Simulation summary

RuTiO4 [#88]
functional: r2SCAN+U
unit-cell volume (Z = 8): 506.4 Å³

cubic potassium tantalate
functional: MACE-MPA-0 (machine-learned potential)
volume of the unit cell (5 atoms): 65.48 Å³

KNaMgH4 [I4mm]
functional: hybrid DFT (HSE06)
cell volume V (Z = 2): 198.1 Å³

Tl3AsO4 [P63]
functional: DFT (r2SCAN)
conventional cell volume (16 atoms): 344.2 Å³

In2Al3Y3N8 [#10]
functional: DFT (r2SCAN)
unit-cell volume: 195.6 Å³
number of atoms in the cell: 16
volume per atom: 12.23 Å³

ScSe (scandium monoselenide) [#187]
functional: rSCAN
unit cell volume: 41.28 Å³
number of formula units Z: 1
volume per atom: 20.64 Å³

TiCoGe [P-62m]
functional: DFT-PBEsol
cell volume (Z = 3): 119.3 Å³

CaPb2SbBr2Cl [#123]
functional: PET-OMAD-S (machine-learned potential)
unit cell volume (7 atoms): 229.7 Å³

Be2BO3H [#167]
functional: PET-OMat-S+D3(BJ) (machine-learned potential)
conventional cell volume (hexagonal axes, Z = 6): 400.9 Å³
volume per atom: 9.546 Å³

Co [Fm-3m]
functional: DFT-PBE
unit cell volume: 43.54 Å³
number of atoms in the cell: 4
volume per atom: 10.89 Å³

rhombohedral sodium azide
functional: r2SCAN+rVV10
volume of the conventional unit cell (hexagonal axes): 167.6 Å³
number of atoms in the cell: 12
volume per atom: 13.96 Å³

AgZn7Ni8O16 [R-3m]
functional: hybrid DFT (HSE06)
unit-cell volume (hexagonal axes): 921.6 Å³
number of atoms in the cell: 96

Si2GeP4 [P21/m]
functional: PET-OMAD-S (machine-learned potential)
unit cell volume (Z = 2): 303.7 Å³
volume per atom: 21.69 Å³

PdSi (palladium monosilicide) [#129]
functional: DFT (LDA)
unit cell volume: 54.79 Å³
number of atoms in the cell: 4

PbSnSSe [#59]
functional: AM05+SOC
unit cell volume: 208.1 Å³
number of formula units Z: 2
volume per atom: 26.01 Å³

B6H10 (hexaborane) [#36]
functional: r2SCAN+rVV10
conventional cell volume: 561.9 Å³
number of formula units Z: 4

Zn3AuPd2 [#123]
functional: PET-OMAD-S (machine-learned potential)
volume of the conventional unit cell: 85.38 Å³
number of atoms in the cell: 6

zinc-blende InP [F-43m]
functional: LAK
unit cell volume: 214.1 Å³
number of formula units Z: 4

In5P2As3 [Cm]
functional: hybrid DFT (HSE06)
conventional cell volume: 546.6 Å³
number of formula units Z: 2

InNbTaC [#187]
functional: DFT (r2SCAN)
conventional cell volume: 125.4 Å³
number of formula units Z: 2
volume per atom: 15.67 Å³

Ag2Au3Pt2 [#12]
functional: DFT (r2SCAN)
cell volume V (14 atoms): 234.2 Å³
volume per atom: 16.73 Å³

Hf2VTa2C5 [Cm]
functional: MACE-MPA-0 (machine-learned potential)
unit cell volume: 225.0 Å³
number of atoms in the cell: 20

Al6MnSr [#123]
functional: hybrid DFT (HSE06)
remark: doubtful
unit cell volume: 163.9 Å³
number of atoms in the cell: 8

zinc-blende CdTe [F-43m]
functional: Stillinger-Weber (force field)
volume of the conventional unit cell (8 atoms): 275.4 Å³